Within r²SCAN, La3Pd4Si2 (lanthanum palladium silicide) (C2/m, No. 12) is found to have a K0 of 92 GPa.
Within r2SCAN+rVV10, the Ag2SiSe3(100) surface (Cmc21, No. 36) is found to have an E_surf of 0.23 J/m^2.